{"formula": "VTaC2", "sg": "P-6m2", "xc": "PET-OMat-S (machine-learned potential)", "volume of the unit cell [Å³]": 48.35, "number of formula units Z": 1, "volume per atom [Å³]": 12.09}
{"formula": "Ti2Pt2GaAl", "sg": "P-6m2", "xc": "DFT-r2SCAN", "volume of the unit cell [Å³]": 91.80, "number of atoms in the cell": 6}
{"formula": "WNbCo4", "sg": "F-43m", "xc": "DFT-PBEsol", "volume of the unit cell (24 atoms) [Å³]": 285.6}
{"formula": "orthorhombic KTlCdSnTe₄", "sg": "I222", "xc": "MACE-MPA-0 (machine-learned potential)", "volume of the unit cell (Z = 2) [Å³]": 582.7, "volume per atom [Å³]": 36.42}
{"formula": "triclinic Sr₁₃Pd₂", "sg": "P-1", "xc": "DFT-r2SCAN", "volume of the unit cell [Å³]": 749.2, "number of atoms in the cell": 15, "volume per atom [Å³]": 49.95}
{"formula": "HfSiO4", "sg": "P-421m", "xc": "BLYP", "volume of the unit cell [Å³]": 126.7, "number of formula units Z": 2, "volume per atom [Å³]": 10.56}
{"formula": "PaB12", "sg": "P63/mmc", "xc": "DFT-r2SCAN", "volume of the unit cell [Å³]": 210.6, "number of formula units Z": 2, "volume per atom [Å³]": 8.100}
{"formula": "monoclinic Pd₅Sn", "sg": "C2/m", "xc": "DFT-r2SCAN", "volume of the unit cell [Å³]": 187.2, "number of atoms in the cell": 12}
{"formula": "SiSn", "sg": "I-4m2", "xc": "DFT-PBE", "volume of the unit cell [Å³]": 87.38, "number of formula units Z": 2}
{"formula": "rhombohedral Mg₂TiN₂F₂", "sg": "R-3m", "xc": "DFT-r2SCAN", "volume of the unit cell (hexagonal axes) [Å³]": 224.7, "number of formula units Z": 3}
{"formula": "tetragonal U₂Ir₂In", "sg": "P4/mbm", "xc": "DFT-PBEsol", "volume of the unit cell [Å³]": 199.6, "number of formula units Z": 2, "volume per atom [Å³]": 19.96}
{"formula": "Pr2Ni3Rh", "sg": "R-3m", "xc": "DFT-r2SCAN", "volume of the unit cell (hexagonal axes, 18 atoms) [Å³]": 302.2}
{"formula": "tetragonal SrCaHf₂O₆", "sg": "P4/mmm", "xc": "PBE+U", "volume of the unit cell [Å³]": 140.4, "number of formula units Z": 1}
{"formula": "tetragonal ZrNb₂N", "sg": "P4/nmm", "xc": "DFT-r2SCAN", "volume of the unit cell [Å³]": 123.0, "number of atoms in the cell": 8}
{"formula": "CuNiPtO4", "sg": "Imma", "xc": "r2SCAN+U", "volume of the unit cell [Å³]": 304.6, "number of formula units Z": 4}
{"formula": "cubic Fr₂KYF₆", "sg": "Fm-3m", "xc": "DFT-r2SCAN", "volume of the unit cell (Z = 4) [Å³]": 859.2}
{"formula": "rhombohedral CuSnO₃ (copper(II) stannate)", "sg": "R-3c", "xc": "r2SCAN+rVV10", "volume of the unit cell (hexagonal axes, Z = 6) [Å³]": 338.7}
{"formula": "orthorhombic WMoN₂", "sg": "Pmm2", "xc": "DFT-r2SCAN", "volume of the unit cell [Å³]": 40.79, "number of formula units Z": 1, "volume per atom [Å³]": 10.20}
{"formula": "Au4SnSb3", "sg": "Imm2", "xc": "DFT-r2SCAN", "volume of the unit cell (16 atoms) [Å³]": 377.6}
{"formula": "ScYO3", "sg": "P3m1", "xc": "DFT-PBEsol", "volume of the unit cell [Å³]": 60.53, "number of atoms in the cell": 5}
{"formula": "Ti9Al4Ga2", "sg": "Cm", "xc": "DFT-PBEsol", "volume of the unit cell [Å³]": 476.6, "number of formula units Z": 2}
{"formula": "Ba2Y(BO3)2Cl", "sg": "P21/m", "xc": "DFT-r2SCAN", "volume of the unit cell [Å³]": 384.2, "number of formula units Z": 2}
{"formula": "orthorhombic MgAg₂", "sg": "Immm", "xc": "PET-OMAD-S (machine-learned potential)", "volume of the unit cell [Å³]": 103.1, "number of formula units Z": 2}
{"formula": "SrIn5Ga2", "sg": "Immm", "xc": "DFT-r2SCAN", "volume of the unit cell [Å³]": 418.9, "number of atoms in the cell": 16}